Crystal	Space group	Case	Theory	Result
ordered SrSn$_{0.5}$Ge$_{0.5}$Te$_{2}$	#10	-	r2SCAN+rVV10	elastic constant (C11) 72.9 GPa; elastic constant (C12) 18.1 GPa; elastic constant (C13) 32.3 GPa; elastic constant (C22) 72.5 GPa; elastic constant (C23) 32.3 GPa; elastic constant (C33) 67.8 GPa
RbCl$_{2}$F	#123	+1% uniaxial strain parallel to [100]	B3LYP	theoretical smallest direct gap 4.233 eV; energy relative to the unstrained cell 0.219 meV/atom; uniaxial stress, positive in tension 0.237 GPa